Simulation summary

DFT-r2SCAN gives TiFeRhGe (space group F$\bar{4}$3m, #216) an interband imaginary permittivity ε″ at 0.5 eV of 40, an interband imaginary permittivity ε″ at 0.75 eV of 34, an interband imaginary permittivity ε″ at 1 eV of 26, an interband imaginary permittivity ε″ at 1.25 eV of 21, an interband imaginary permittivity ε″ at 1.5 eV of 19 and an interband imaginary permittivity ε″ at 2 eV of 19.
DFT-HSE06 predicts that a substitutional hafnium impurity at the zirconium site in Zr$_3$Ti$_3$Sn$_2$Si (space group P$\bar{6}$2m, #189) (site fraction 1/9) has a density of states within about 0.4 eV of the Fermi energy of 0.329 states/eV per atom.
DFT-r2SCAN gives the (110) surface of Ta3Zn2N (space group P4132) (ending in 2 Ta over 2 Zn) an electron work function of 4.10 eV.
r2SCAN and r2SCAN+rVV10 predicts that Ag2BeSnSe4 (space group I-4) (remark: signs depend on the cell's orientation) has an EO coefficient r41 of -5.78 pm/V, an EO coefficient r63 of -5.03 pm/V, an EO coefficient r13 of -4.29 pm/V and an EO coefficient r51 of -4.04 pm/V.
MACE-MPA-0 (machine-learned potential) predicts that In$_2$Ga$_3$As$_2$Sb$_3$ (space group Imm2, #44) has a cell volume per atom of 29.8 Å³/atom.
DFT-r2SCAN gives Ca$_2$SnSbN (space group P4/mmm, #123) a reflectivity at 450 nm of 46 %, a reflectivity at 550 nm of 52 %, a reflectivity at 633 nm of 51 % and a reflectivity at 650 nm of 51 %.
DFT-r2SCAN gives SrTeO$_3$ (space group P2$_1$/c, #14) a vibrational contribution to the free energy at 50 K of 55 meV per atom, a vibrational contribution to the free energy at 100 K of 52 meV per atom, a vibrational contribution to the free energy at 200 K of 37 meV per atom, a vibrational contribution to the free energy at 298 K of 13 meV per atom, a vibrational contribution to the free energy at 600 K of -96 meV per atom and a vibrational contribution to the free energy at 1000 K of -298 meV per atom.
DFT-r2SCAN gives BaCm(PO$_4$)$_2$ (space group C2/c, #15) a ρλ along the worst axis of 181 ×10⁻¹⁶ Ω m² and a charge-current spin polarization P$_j$ of 100 %.
DFT-PBEsol predicts that Cs2CrBr6 (space group Fm-3m) (+1% uniaxial strain along [110]) has a magnetization M of 0.23 Bohr magnetons per atom.
DFT-r2SCAN predicts that BaZn$_2$Hf$_2$O$_7$ (space group I4/mmm, #139) has an electron occupation of the 5p subshell per barium atom of 5.9, a centre of gravity of the occupied Ba 5p states with respect to the top of the valence band of -10.97 eV, an electron occupation of the 3d subshell per zinc atom of 9.9, a centre of gravity of the occupied Zn 3d states with respect to the top of the valence band of -4.85 eV, an electron occupation of the 5d subshell per hafnium atom of 1.8 and a centre of gravity of the occupied Hf 5d states with respect to the top of the valence band of -3.36 eV.
r2SCAN+U gives a substitutionally disordered alloy of Ni$_{0.667}$Mn$_{2.333}$V$_2$O$_8$ (space group Cmce, #64) a mean Ni–O NN distance of 2.09 Å and a mean Mn–O NN distance of 2.16 Å.
HSEsol gives Hf$_3$Ti$_2$N$_5$ (space group I4/mmm, #139) a density of states within about 0.4 eV of the Fermi energy of 0.329 states/eV per atom.
DFT-r2SCAN gives Ca$_2$GeSi (space group Amm2, #38) an average partial charge on calcium by Bader partitioning of 1.34 e, an average partial charge on germanium by Bader partitioning of -1.42 e and an average partial charge on silicon by Bader partitioning of -1.26 e.
DFT-HSE06 gives SrNiSi$_2$O$_6$ (space group C2/c, #15) a calculated energy gap of 5.78 eV.
r2SCAN+rVV10 shifted to the HSE06 gap gives Rb2LaYSe4 (space group P2/m) a n(589 nm, E ⊥ ab) of 2.29, an index of refraction along b at a wavelength of 589 nm of 2.43 and a refractive index at 589 nm for light polarized along a of 2.44.
DFT-r2SCAN predicts that PtAg$_3$Au$_4$ (space group I4/mmm, #139) has an ω$_p$ of 6.76 eV, a root mean square (RMS) electron velocity on the Fermi surface of 10.3 ×10⁵ m/s, a ρ·λ of 11.5 ×10⁻¹⁶ Ω m², a lowest plasma frequency ω$_p$ of 6.71 eV, a largest intraband plasma frequency of 6.87 eV and an electrical resistivity times electron mean free path (ρ·λ) for transport along the best axis of 11.2 ×10⁻¹⁶ Ω m².
DFT-r2SCAN gives V$_5$Ge$_3$ (space group I4/mcm, #140) a shear elastic modulus of 113 GPa and a Young's modulus (Y) of 268 GPa.
r2SCAN+rVV10 predicts that rock salt LaAs has a Fermi-level density of states of 0.020 per eV per atom.
r2SCAN+U+rVV10 gives MnBr$_2$·2H$_2$O (space group C2/m, #12) (remark: has imaginary modes; without LO-TO splitting) a highest phonon wavenumber at q = 0 (without LO–TO splitting) of 3597 cm-1.
DFT-r2SCAN gives a (2$\bar{1}$$\bar{1}$3)-oriented surface of MgVMo$_3$N$_6$ (space group P$\bar{3}$1m, #162) a surface energy σ of 2.12 J/m^2.
HSE06+BSE predicts that PdO$_2$ (space group R$\bar{3}$m, #166) has a photon energy of the first optically allowed exciton resonance of 3.021 eV and a RI at 589 nm (incl. excitons) of 3.355.
r2SCAN+rVV10 predicts that CuMgCrTe3 (space group P63mc) has a density ρ of 5.95 g/cm3, an energy relative to the most stable decomposition products of 93 meV per atom, a cohesive energy of the solid of 3.35 eV atom⁻¹ and a total density of states (TDOS) at E$_F$ of 0.18 per eV per atom.
r2SCAN with HSE06 band edges predicts that a substitutional silicon impurity at the boron site in Sr$_2$CaBN$_3$ (space group P4/mmm, #123) (in the growth limit that most favours this defect) (remark: further charges may be stable) has a defect formation energy ΔH$_D$,q (q = 0, E$_F$ = E$_V$) of 3.03 eV, a defect formation energy ΔH$_D$,q (q = -1, E$_F$ = E$_V$) of 3.51 eV, a defect formation energy ΔH$_D$,q (q = -2, E$_F$ = E$_V$) of 5.13 eV and a defect formation energy ΔH$_D$,q (q = -3, E$_F$ = E$_V$) of 7.12 eV.
r2SCAN+rVV10 with HSE06 band edges gives an AlGaN$_2$(100) [wurtzite (11-20)]/SiO$_2$(101) [P4$_1$2$_1$2] junction a VBO (AlGaN$_2$ − SiO$_2$) of 2.44 eV and a CBO (AlGaN$_2$ − SiO$_2$) of -0.729 eV.